First-principles data

When Ca2Mg10AlGa3 (C2) is calculated with BEEF-vdW (remark: doubtful: it includes the strain energy of another functional's geometry), the energy of mixing from CaMg5Ga2 and CaMg5Al2 in the Immm structure is 3.692 meV/atom.